Calculated properties

At the r2SCAN+rVV10 level, a (100)-oriented surface of Cs6GaSb3 (P21/m) (top layer Cs, then Cs and Cs) shows a surface energy of 0.29 J/m².
According to r2SCAN, double perovskite Nd2MgIrO6 has a rms displacement along one axis at 298 K (Nd) of 0.071 Å, a rms displacement along one axis at 298 K (Mg) of 0.069 Å, a rms displacement along one axis at 298 K (Ir) of 0.053 Å and a rms displacement along one axis at 298 K (O) of 0.080 Å.